Compound & Symmetry & Theory & Result \\
\hline
Ni$_8$ZnSi$_2$ & No. 71 & r²SCAN & second-order elastic constant C$_{44}$ 115 GPa; second-order elastic constant C$_{55}$ 103 GPa; second-order elastic constant C$_{66}$ 104 GPa \\
ScZr$_{12}$In$_3$ & No. 123 & r²SCAN & second-order elastic constant C$_{11}$ 134 GPa; second-order elastic constant C$_{12}$ 76.1 GPa; second-order elastic constant C$_{13}$ 72.6 GPa; second-order elastic constant C$_{33}$ 138 GPa; second-order elastic constant C$_{44}$ 65.2 GPa; second-order elastic constant C$_{66}$ 65.6 GPa \\
ScRhSi & No. 62 & r²SCAN & second-order elastic constant C$_{11}$ 242 GPa; second-order elastic constant C$_{12}$ 87.5 GPa; second-order elastic constant C$_{13}$ 115 GPa; second-order elastic constant C$_{22}$ 265 GPa; second-order elastic constant C$_{23}$ 136 GPa; second-order elastic constant C$_{33}$ 246 GPa \\
Ge$_5$F$_{12}$ & No. 14 & r²SCAN+rVV10 & second-order elastic constant C$_{44}$ 13.1 GPa; second-order elastic constant C$_{55}$ 19.3 GPa; second-order elastic constant C$_{66}$ 20.1 GPa; second-order elastic constant C$_{15}$ 10.8 GPa; second-order elastic constant C$_{25}$ 1.4 GPa; second-order elastic constant C$_{35}$ -7.2 GPa \\
Y4As2PS & P2/m & r²SCAN & second-order elastic constant C$_{11}$ 166 GPa; second-order elastic constant C$_{12}$ 42.8 GPa; second-order elastic constant C$_{13}$ 55.5 GPa; second-order elastic constant C$_{22}$ 165 GPa; second-order elastic constant C$_{23}$ 55.7 GPa; second-order elastic constant C$_{33}$ 151 GPa \\
Cr(BF4)2 & C2/c & r²SCAN+U & second-order elastic constant C$_{44}$ 13.0 GPa; second-order elastic constant C$_{55}$ 20.3 GPa; second-order elastic constant C$_{66}$ 3.0 GPa; second-order elastic constant C$_{15}$ 11.7 GPa; second-order elastic constant C$_{25}$ 0.9 GPa; second-order elastic constant C$_{35}$ 15.5 GPa \\
C$_{12}$H$_{10}$ClNO$_2$Ru & No. 2 & r²SCAN+rVV10 & second-order elastic constant C$_{45}$ 1.0 GPa; second-order elastic constant C$_{46}$ -0.2 GPa; second-order elastic constant C$_{56}$ -0.1 GPa \\
W$_2$CoP$_3$ & No. 12 & r²SCAN & second-order elastic constant C$_{11}$ 413 GPa; second-order elastic constant C$_{12}$ 147 GPa; second-order elastic constant C$_{13}$ 107 GPa; second-order elastic constant C$_{22}$ 269 GPa; second-order elastic constant C$_{23}$ 139 GPa; second-order elastic constant C$_{33}$ 388 GPa \\
double perovskite La$_2$FeCrO$_6$ & No. 14 & r²SCAN+U & second-order elastic constant C$_{11}$ 317 GPa; second-order elastic constant C$_{12}$ 130 GPa; second-order elastic constant C$_{13}$ 138 GPa; second-order elastic constant C$_{22}$ 264 GPa; second-order elastic constant C$_{23}$ 107 GPa; second-order elastic constant C$_{33}$ 297 GPa \\
CrSnRuO6 & P42nm & r²SCAN+U & second-order elastic constant C$_{11}$ 260 GPa; second-order elastic constant C$_{12}$ 204 GPa; second-order elastic constant C$_{13}$ 156 GPa; second-order elastic constant C$_{33}$ 457 GPa; second-order elastic constant C$_{44}$ 110 GPa; second-order elastic constant C$_{66}$ 212 GPa \\
RbCdBr$_3$ & No. 62 & r²SCAN+rVV10 & second-order elastic constant C$_{44}$ 12.7 GPa; second-order elastic constant C$_{55}$ 10.1 GPa; second-order elastic constant C$_{66}$ 16.2 GPa \\
CoRhAs$_2$ & No. 11 & r²SCAN & second-order elastic constant C$_{44}$ 75.6 GPa; second-order elastic constant C$_{55}$ 92.6 GPa; second-order elastic constant C$_{66}$ 88.5 GPa; second-order elastic constant C$_{15}$ -1.7 GPa; second-order elastic constant C$_{25}$ -10.5 GPa; second-order elastic constant C$_{35}$ 8.2 GPa \\
TaNi$_2$Te$_2$S & No. 11 & r²SCAN+rVV10 & second-order elastic constant C$_{46}$ 13.3 GPa \\
PtSnTe$_4$ & No. 10 & r²SCAN+rVV10 & second-order elastic constant C$_{11}$ 30.0 GPa; second-order elastic constant C$_{12}$ 25.4 GPa; second-order elastic constant C$_{13}$ 34.0 GPa; second-order elastic constant C$_{22}$ 117 GPa; second-order elastic constant C$_{23}$ 35.2 GPa; second-order elastic constant C$_{33}$ 109 GPa \\
Ga$_6$Cr$_4$Se$_{15}$ & No. 8 & r²SCAN & second-order elastic constant C$_{11}$ 70.0 GPa; second-order elastic constant C$_{12}$ 26.5 GPa; second-order elastic constant C$_{13}$ 22.0 GPa; second-order elastic constant C$_{22}$ 105 GPa; second-order elastic constant C$_{23}$ 28.2 GPa; second-order elastic constant C$_{33}$ 92.7 GPa \\
In(SeO$_3$)(OH) & No. 2 & r²SCAN & second-order elastic constant C$_{24}$ -6.0 GPa; second-order elastic constant C$_{25}$ -3.7 GPa; second-order elastic constant C$_{26}$ 0.9 GPa; second-order elastic constant C$_{34}$ 6.5 GPa; second-order elastic constant C$_{35}$ 0.4 GPa; second-order elastic constant C$_{36}$ -5.8 GPa \\
NiPt$_2$Sn$_4$ & No. 12 & r²SCAN & second-order elastic constant C$_{44}$ 39.1 GPa; second-order elastic constant C$_{55}$ 42.4 GPa; second-order elastic constant C$_{66}$ 45.4 GPa; second-order elastic constant C$_{15}$ -18.4 GPa; second-order elastic constant C$_{25}$ 8.9 GPa; second-order elastic constant C$_{35}$ 13.1 GPa \\
BaSrAu$_3$ & No. 63 & r²SCAN & second-order elastic constant C$_{11}$ 55.4 GPa; second-order elastic constant C$_{12}$ 30.7 GPa; second-order elastic constant C$_{13}$ 34.6 GPa; second-order elastic constant C$_{22}$ 79.9 GPa; second-order elastic constant C$_{23}$ 47.5 GPa; second-order elastic constant C$_{33}$ 75.4 GPa \\
AgAlSnS$_4$ & No. 82 & r²SCAN & second-order elastic constant C$_{16}$ -0.2 GPa \\
C$_6$H$_{11}$NO$_4$ & No. 5 & r²SCAN+rVV10 & second-order elastic constant C$_{11}$ 58.7 GPa; second-order elastic constant C$_{12}$ 15.2 GPa; second-order elastic constant C$_{13}$ 13.9 GPa; second-order elastic constant C$_{22}$ 27.6 GPa; second-order elastic constant C$_{23}$ 7.2 GPa; second-order elastic constant C$_{33}$ 27.6 GPa \\
Sc$_2$PtSi & No. 38 & r²SCAN & second-order elastic constant C$_{44}$ 41.7 GPa; second-order elastic constant C$_{55}$ 83.0 GPa; second-order elastic constant C$_{66}$ 84.3 GPa \\
MgGaAlTe$_2$Se$_2$ & No. 1 & r²SCAN+rVV10 & second-order elastic constant C$_{45}$ -0.4 GPa; second-order elastic constant C$_{46}$ 1.4 GPa; second-order elastic constant C$_{56}$ -0.5 GPa \\
La3Mg3Ni2 & C2/m & r²SCAN & second-order elastic constant C$_{46}$ -0.6 GPa \\
IrTe$_2$S$_6$ & No. 12 & r²SCAN+rVV10 & second-order elastic constant C$_{44}$ 11.7 GPa; second-order elastic constant C$_{55}$ 10.1 GPa; second-order elastic constant C$_{66}$ 8.0 GPa; second-order elastic constant C$_{15}$ -0.1 GPa; second-order elastic constant C$_{25}$ 0.6 GPa; second-order elastic constant C$_{35}$ 6.7 GPa \\
CsCu$_3$S$_2$ & No. 164 & r²SCAN+rVV10 & second-order elastic constant C$_{11}$ 42.7 GPa; second-order elastic constant C$_{12}$ 13.4 GPa; second-order elastic constant C$_{13}$ 17.3 GPa; second-order elastic constant C$_{33}$ 21.1 GPa; second-order elastic constant C$_{44}$ 19.1 GPa; second-order elastic constant C$_{14}$ -12.6 GPa \\
AgZnTe$_2$ & No. 122 & r²SCAN+rVV10 & second-order elastic constant C$_{11}$ 54.2 GPa; second-order elastic constant C$_{12}$ 52.5 GPa; second-order elastic constant C$_{13}$ 46.9 GPa; second-order elastic constant C$_{33}$ 53.4 GPa; second-order elastic constant C$_{44}$ 7.2 GPa; second-order elastic constant C$_{66}$ 14.8 GPa \\
CaSmCuO$_3$Cl & No. 129 & r²SCAN & second-order elastic constant C$_{11}$ 222 GPa; second-order elastic constant C$_{12}$ 112 GPa; second-order elastic constant C$_{13}$ 37.9 GPa; second-order elastic constant C$_{33}$ 73.2 GPa; second-order elastic constant C$_{44}$ 33.3 GPa; second-order elastic constant C$_{66}$ 98.4 GPa \\
ZrNb3C4 & R-3m & r²SCAN & second-order elastic constant C$_{11}$ 552 GPa; second-order elastic constant C$_{12}$ 146 GPa; second-order elastic constant C$_{13}$ 173 GPa; second-order elastic constant C$_{33}$ 534 GPa; second-order elastic constant C$_{44}$ 228 GPa; second-order elastic constant C$_{14}$ -34.2 GPa \\
Cs$_2$BeCl$_4$ & No. 62 & r²SCAN+rVV10 & second-order elastic constant C$_{44}$ 8.6 GPa; second-order elastic constant C$_{55}$ 9.6 GPa; second-order elastic constant C$_{66}$ 10.2 GPa \\
Co$_4$Al$_{11}$ & No. 2 & r²SCAN & second-order elastic constant C$_{24}$ -3.2 GPa; second-order elastic constant C$_{25}$ 13.5 GPa; second-order elastic constant C$_{26}$ 1.3 GPa; second-order elastic constant C$_{34}$ 13.4 GPa; second-order elastic constant C$_{35}$ 4.7 GPa; second-order elastic constant C$_{36}$ 3.9 GPa \\
Cu$_2$InIrO$_6$ & No. 15 & r²SCAN & second-order elastic constant C$_{44}$ 64.4 GPa; second-order elastic constant C$_{55}$ 34.0 GPa; second-order elastic constant C$_{66}$ 0.1 GPa; second-order elastic constant C$_{15}$ 1.0 GPa; second-order elastic constant C$_{25}$ 5.4 GPa; second-order elastic constant C$_{35}$ -12.2 GPa \\
PtCr$_2$O$_8$ & No. 12 & r²SCAN+rVV10 & second-order elastic constant C$_{46}$ -23.9 GPa \\